DFT results

Crystal & Symmetry & Case & Theory & Remark & Result \\
\hline
PuAcLi₂Se₄ & #10 & - & r2SCAN+rVV10 & - & effective valence band density of states (300 K) 3.9e+20 cm⁻³; energy separation to the next valence band of the same spin 0.00 eV; separation of the valence-band edges of the two spin channels 0.03 eV \\
zinc-blende InP & F-43m & Ca on In's site, in the growth that favours it most & r2SCAN+rVV10 with HSE06 band edges & - & defect formation enthalpy with the Fermi energy at midgap 1.74 eV \\
ZnSiF₆ & #148 & temp. 300 K & r²SCAN & - & lattice thermal conductivity along the a axis within a single 100 nm grain 3.4 W m⁻¹ K⁻¹; intragranular κ_lat along the b axis (grain size 100 nm) 3.4 W m⁻¹ K⁻¹; lattice thermal conductivity κL of an individual 100 nm crystallite along the c axis 4.5 W m⁻¹ K⁻¹ \\
MnAgLiCl₄ & #74 & - & r2SCAN+U & - & largest local spin moment inside an integration sphere 4.49 μB; energy difference E_non-AM − EAM between the most stable non-altermagnetic and altermagnetic orders -2.0 meV per magnetic atom \\
Li4Mg2HgGa & P-4m2 & - & r²SCAN & - & E_f -0.27 eV atom⁻¹ \\
Zr₄SbAsP₂ & #187 & - & r²SCAN & metallic, and in good metals electrons carry most of the heat & bulk modulus divided by modulus of rigidity 1.65; P-wave velocity VP 6.02 km s⁻¹; transverse speed of sound 3.49 km s⁻¹; Debye velocity 3.87 km s⁻¹; Debye temperature TD 422 K; glass limit of κ_lat 0.97 W m⁻¹ K⁻¹ \\
CdAg₂SiTe₄ & #121 & F_Te & r2SCAN+rVV10 with HSE06 band edges & further charges may be stable & transition level (+1/-1) above Ev 0.96 eV; transition level (+1/-1) below Ec 0.15 eV \\
LaB₂O₄Cl & #2 & - & r2SCAN+rVV10 & - & K0 83 GPa \\
Cd₂Si₂P₃Sb & #5 & - & r²SCAN & - & atomic volume 23.3 Å^3/atom \\
AgLaSrSi₃ & #69 & - & r²SCAN & - & CIELAB lightness L* 72; a* (CIELAB colour) -2; CIELAB yellow-blue coordinate b* 2; C*ab 2 \\
I4/mmm BaO2(110) on P42/mnm TiO2(110) & - & - & r2SCAN+rVV10 with HSE06 band edges & - & barrier height for holes going from BaO₂ to TiO₂ 1.74 eV; barrier height for electrons going from TiO₂ to BaO₂ 2.23 eV \\
MgGaTiO4 & P4122 & - & r2SCAN+U shifted to the HSE06 gap & - & computed blueshift of the absorption onset from the bandgap 0.21 eV; energy at which direct absorption first reaches 10 per micrometre 4.06 eV; α_direct at λ = 589 nm 0.00 per μm; ideal solar conversion efficiency of a 0.5 micron thick PV cell without phonon-assisted absorption 7.5 % \\
wolframite-type MoMnO₄ & - & at the lattice parameters of MgMoO₄ & PBEsol+DMFT & - & maximum PM-phase persistent d-shell moment 4.711 μB; maximum instantaneous local moment of a d shell 4.744 μB \\
C10H10BaO8S2 & C2/c & - & r2SCAN+rVV10 & - & ΔE_hull 160 meV per atom; energy of cohesion 5.01 eV atom⁻¹; mass per unit volume 2.38 g/cc \\
BeZnS₂ & #31 & - & r²SCAN & - & largest phonon frequency in the Brillouin zone 610 cm^-1; maximum longitudinal phonon frequency at the Gamma point 610 cm^-1; average phonon frequency ⟨ω⟩ 302 cm^-1; Debye temperature from the mean phonon frequency 580 K; maximum phonon gap width Δω_max 70 cm^-1; ZPVE 56.2 meV per atom \\
Ga7AlP8 & F-43m & C on P's site, site 16e at 0.38 0.38 0.38, in the growth that favours it most & r2SCAN with HSE06 band edges & - & defect formation enthalpy with the Fermi energy at midgap 1.15 eV \\